Calculated properties

## Au₂Ra₃ (space group #148)
DFT (r2SCAN) results
volumetric mass density: 8.54 g/cm³
E_compound − E_competing phases: 12 meV atom⁻¹
E_coh per atom: 2.83 eV per atom
total DOS at the Fermi energy: 0.66 per eV per atom

## Au₂BaSe₂ (space group #141)
r2SCAN+rVV10 results
volumetric mass density: 7.91 g/cm³
E_compound − E_competing phases: 22 meV atom⁻¹
E_coh per atom: 4.02 eV per atom

## MoCs₃F₆ (space group #163)
DFT (PBE) results
volumetric mass density: 3.83 g/cm³
E_compound − E_competing phases: 12 meV atom⁻¹
E_coh per atom: 4.15 eV per atom

## RhPrC₂ (space group #38)
DFT (r2SCAN) results
volumetric mass density: 7.58 g/cm³
E_compound − E_competing phases: 11 meV atom⁻¹
total DOS at the Fermi energy: 0.18 per eV per atom

## arsenic monoxide (space group #14)
DFT (r2SCAN) results
volumetric mass density: 4.37 g/cm³
E_coh per atom: 3.70 eV per atom

## Mo7P (space group Pm-3)
DFT (PBE) results
volumetric mass density: 9.51 g/cm³
E_compound − E_competing phases: 173 meV atom⁻¹
E_coh per atom: 5.97 eV per atom
total DOS at the Fermi energy: 0.74 per eV per atom

## tetragonal YLiO₂
DFT (r2SCAN) results
volumetric mass density: 4.16 g/cm³
E_compound − E_competing phases: 32 meV atom⁻¹
E_coh per atom: 5.99 eV per atom
expt.: YLiO2 (phase not stated): density 4.12 g/cm³

## Au₂NaCs (space group #122)
DFT (r2SCAN) results
volumetric mass density: 6.59 g/cm³
E_coh per atom: 2.30 eV per atom